Pb2ZrTiO6 in P4mm by LDA → unit cell volume (10 atoms) 129.6 Å³
NaIn2GaCl4 in P2/m by PBEsol → unit cell volume 218.1 Å³, number of atoms in the cell 8